Computed values

[r2SCAN+U] Mg3MnO4 (space group Pmmm), at 600 K: intragranular κ_lat along the a axis (grain size 100 nm) = 7.4 W/(m K), intragranular κ_lat along the b axis (grain size 100 nm) = 5.2 W/(m K), lattice thermal conductivity along the c axis within a single 100 nm grain = 5.2 W/(m K)
[r2SCAN+rVV10] Ba2ZnAs2 (space group Ibam), at 600 K: intragranular κ_lat along the a axis (grain size 100 nm) = 0.69 W/(m K), intragranular κ_lat along the b axis (grain size 100 nm) = 0.57 W/(m K), lattice thermal conductivity along the c axis within a single 100 nm grain = 0.92 W/(m K)
[DFT (r2SCAN)] SrCa₂SbN (space group P4/mmm), T = 300 K: intragranular κ_lat along the a axis (grain size 100 nm) = 3.7 W/(m K), intragranular κ_lat along the b axis (grain size 100 nm) = 3.7 W/(m K), lattice thermal conductivity along the c axis within a single 100 nm grain = 2.8 W/(m K)
[r2SCAN+rVV10] Ga4GeSb2Se (space group I-42m), at 600 K: intragranular κ_lat along the a axis (grain size 100 nm) = 2.9 W/(m K), intragranular κ_lat along the b axis (grain size 100 nm) = 2.9 W/(m K), lattice thermal conductivity along the c axis within a single 100 nm grain = 2.5 W/(m K)
[DFT (r2SCAN)] CeTi₂O₆ (space group C2/c), T = 300 K: intragranular κ_lat along the a axis (grain size 100 nm) = 2.1 W/(m K), intragranular κ_lat along the b axis (grain size 100 nm) = 2.4 W/(m K), lattice thermal conductivity along the c axis within a single 100 nm grain = 3.4 W/(m K)
[r2SCAN+rVV10] ordered Hg₀.₄Cd₀.₄Zn₀.₂Te (space group I4̄m2), T = 300 K: intragranular κ_lat along the a axis (grain size 100 nm) = 0.74 W/(m K), intragranular κ_lat along the b axis (grain size 100 nm) = 0.74 W/(m K), lattice thermal conductivity along the c axis within a single 100 nm grain = 0.35 W/(m K)
[r2SCAN+rVV10] RbMgScCl₆ (space group P3̄1c), T = 300 K: intragranular κ_lat along the a axis (grain size 100 nm) = 0.91 W/(m K), intragranular κ_lat along the b axis (grain size 100 nm) = 0.91 W/(m K), lattice thermal conductivity along the c axis within a single 100 nm grain = 0.38 W/(m K)
[DFT (r2SCAN)] PdCrSnO₆ (space group P4₂nm), T = 600 K: intragranular κ_lat along the a axis (grain size 100 nm) = 6.0 W/(m K), intragranular κ_lat along the b axis (grain size 100 nm) = 6.0 W/(m K), lattice thermal conductivity along the c axis within a single 100 nm grain = 5.5 W/(m K)
[DFT (r2SCAN)] Cs₂PtC₂ (space group P3̄m1), T = 600 K: intragranular κ_lat along the a axis (grain size 100 nm) = 0.49 W/(m K), intragranular κ_lat along the b axis (grain size 100 nm) = 0.49 W/(m K), lattice thermal conductivity along the c axis within a single 100 nm grain = 6.3 W/(m K)
[r2SCAN+rVV10] LaTeCl (space group P4/nmm), T = 300 K: intragranular κ_lat along the a axis (grain size 100 nm) = 3.7 W/(m K), intragranular κ_lat along the b axis (grain size 100 nm) = 3.7 W/(m K), lattice thermal conductivity along the c axis within a single 100 nm grain = 2.5 W/(m K)
[DFT (r2SCAN)] La₃ONSe₂ (space group C2/m), T = 300 K: intragranular κ_lat along the a axis (grain size 100 nm) = 1.6 W/(m K), intragranular κ_lat along the b axis (grain size 100 nm) = 2.9 W/(m K), lattice thermal conductivity along the c axis within a single 100 nm grain = 1.2 W/(m K)
[r2SCAN+U] ZnMnAsO₆ (space group P3̄1c), T = 300 K (remark: metallic, and in good metals electrons carry most of the heat; the lattice part leaves out scattering by electrons, so may be too high): intragranular κ_lat along the a axis (grain size 100 nm) = 4.7 W/(m K), intragranular κ_lat along the b axis (grain size 100 nm) = 4.7 W/(m K), lattice thermal conductivity along the c axis within a single 100 nm grain = 3.1 W/(m K)
[DFT (r2SCAN)] SrGeTeO6 (space group P312), at 300 K: intragranular κ_lat along the a axis (grain size 100 nm) = 8.3 W/(m K), intragranular κ_lat along the b axis (grain size 100 nm) = 8.3 W/(m K), lattice thermal conductivity along the c axis within a single 100 nm grain = 3.5 W/(m K)
[DFT (r2SCAN)] BaTa₂O₆ (space group C2/m), T = 300 K: intragranular κ_lat along the a axis (grain size 100 nm) = 2.4 W/(m K), intragranular κ_lat along the b axis (grain size 100 nm) = 5.1 W/(m K), lattice thermal conductivity along the c axis within a single 100 nm grain = 1.9 W/(m K)
[r2SCAN+U] Co2FeGeO6 (space group R3), at 600 K: intragranular κ_lat along the a axis (grain size 100 nm) = 5.3 W/(m K), intragranular κ_lat along the b axis (grain size 100 nm) = 5.3 W/(m K), lattice thermal conductivity along the c axis within a single 100 nm grain = 4.3 W/(m K)
[r2SCAN+rVV10] Ta₂Sb₂S₇ (space group Imm2), T = 300 K: intragranular κ_lat along the a axis (grain size 100 nm) = 4.2 W/(m K), intragranular κ_lat along the b axis (grain size 100 nm) = 1.2 W/(m K), lattice thermal conductivity along the c axis within a single 100 nm grain = 0.41 W/(m K)
[r2SCAN+rVV10] CsHoSiS4 (space group P212121), at 300 K: intragranular κ_lat along the a axis (grain size 100 nm) = 0.85 W/(m K), intragranular κ_lat along the b axis (grain size 100 nm) = 1.3 W/(m K), lattice thermal conductivity along the c axis within a single 100 nm grain = 0.39 W/(m K)
[r2SCAN+rVV10] AgZn₂AlTe₄ (space group I4̄2m), T = 300 K: intragranular κ_lat along the a axis (grain size 100 nm) = 2.3 W/(m K), intragranular κ_lat along the b axis (grain size 100 nm) = 2.3 W/(m K), lattice thermal conductivity along the c axis within a single 100 nm grain = 1.9 W/(m K)
[r2SCAN+rVV10] Ba₂LaAlTe₅ (space group Cmc2₁), T = 300 K: intragranular κ_lat along the a axis (grain size 100 nm) = 1.8 W/(m K), intragranular κ_lat along the b axis (grain size 100 nm) = 0.41 W/(m K), lattice thermal conductivity along the c axis within a single 100 nm grain = 0.64 W/(m K)
[DFT (r2SCAN)] orthorhombic antiperovskite Ca₃GeO (space group Pnma), T = 300 K: intragranular κ_lat along the a axis (grain size 100 nm) = 2.7 W/(m K), intragranular κ_lat along the b axis (grain size 100 nm) = 2.4 W/(m K), lattice thermal conductivity along the c axis within a single 100 nm grain = 2.6 W/(m K)
[DFT (r2SCAN)] CaAs₂O₆ (space group P3̄1m), T = 300 K: intragranular κ_lat along the a axis (grain size 100 nm) = 14 W/(m K), intragranular κ_lat along the b axis (grain size 100 nm) = 14 W/(m K), lattice thermal conductivity along the c axis within a single 100 nm grain = 5.0 W/(m K)
[r2SCAN+rVV10] RbGdS₂ (space group R3̄m), T = 600 K: intragranular κ_lat along the a axis (grain size 100 nm) = 2.0 W/(m K), intragranular κ_lat along the b axis (grain size 100 nm) = 2.0 W/(m K), lattice thermal conductivity along the c axis within a single 100 nm grain = 1.1 W/(m K)
[DFT (r2SCAN)] LiTaTeO6 (space group R3), at 300 K: intragranular κ_lat along the a axis (grain size 100 nm) = 8.1 W/(m K), intragranular κ_lat along the b axis (grain size 100 nm) = 8.1 W/(m K), lattice thermal conductivity along the c axis within a single 100 nm grain = 10 W/(m K)
[r2SCAN+rVV10] CrSbSe4 (space group C2/m), at 600 K (remark: metallic, and in good metals electrons carry most of the heat; the lattice part leaves out scattering by electrons, so may be too high): intragranular κ_lat along the a axis (grain size 100 nm) = 0.65 W/(m K), intragranular κ_lat along the b axis (grain size 100 nm) = 5.8 W/(m K), lattice thermal conductivity along the c axis within a single 100 nm grain = 4.7 W/(m K)